Sn3Li (Pm-3m, no. 221) by a learned potential, harmonic, on a structure that the potential relaxed and DFT didn't → ratio of the lowest phonon gap's upper edge to its lower (1 if there is no gap) by a learned potential 1.53, zero-point energy by a learned potential 19.1 meV per atom, vibrational entropy at 298 K by a learned potential 187.2 J/(mol K)
Sc5Ga13 (Cmmm) by PBEsol, harmonic → ratio of the lowest phonon gap's upper edge to its lower (1 if there is no gap) by PBEsol 1.2, zero-point energy by PBEsol 29.3 meV per atom, vibrational entropy at 298 K by PBEsol 619 J/(mol K)
O3-TiNaO2 by PBEsol → entropy at 298.15 K 79.32 J/(mol K)
Zn2BaLi2 (R-3m, no. 166), element: Ba by PBEsol, harmonic → ratio of the lowest phonon gap's upper edge to its lower (1 if there is no gap) by PBEsol 1.18, zero-point energy by PBEsol 32.2 meV per atom, vibrational entropy at 298 K by PBEsol 186.5 J/(mol K), harmonic heat capacity at 298 K by PBEsol 115.0 J/(mol K), mean frequency of Ba's vibrations by PBEsol 59 cm⁻¹